DFT results

HLaPo (space group P-6m2), point defect H_i, in the growth that favours it most; r2SCAN with HSE06 band edges; ΔEf(q = +1) with the Fermi energy at the VBM: 0.07 eV; ΔEf(q = -1) with the Fermi energy at the VBM: 3.28 eV
thortveitite-type Mg2O7P2, point defect O_i, in the growth that favours it most; r2SCAN with HSE06 band edges; ΔEf(q = +2) with the Fermi energy at the VBM: 1.90 eV; ΔEf(q = +1) with the Fermi energy at the VBM: 2.21 eV; ΔEf(q = 0) with the Fermi energy at the VBM: 3.23 eV; ΔEf(q = -1) with the Fermi energy at the VBM: 6.08 eV; ΔEf(q = -2) with the Fermi energy at the VBM: 9.07 eV